Calculated properties

HISS gives TiP4 (titanium phosphide) (C2/m, No. 12) a density of electronic states g(E) within roughly 0.2 eV on either side of the Fermi level of 0.414 states/eV per atom.
vdW-DF3-opt1 predicts that Cd2NH (R-3m, No. 166) has a density of electronic states g(E) within roughly 0.2 eV on either side of the Fermi level of 0.249 states/eV per atom and an average band velocity magnitude at E_F of 3.235 10⁵ m/s.
r2SCAN+rVV10+SOC gives CoPtNi2Si4 (cobalt platinum nickel silicide) (I4mm, No. 107) (biaxial ε_∥ = -2.4%, (001) plane) a density of electronic states g(E) within roughly 0.2 eV on either side of the Fermi level of 0.286 states/eV per atom, a strain energy of 15.35 meV per atom and an avg. in-plane stress (+ = tension) of -8.926 GPa.
r²SCAN predicts that intermetallic LuMo5 (P4/mmm, No. 123) (+1% [100] uniaxial strain) has a density of electronic states g(E) within roughly 0.2 eV on either side of the Fermi level of 0.730 states/eV per atom, a strain energy of 1.521 meV per atom and a uniaxial stress (tension positive) of 2.894 GPa.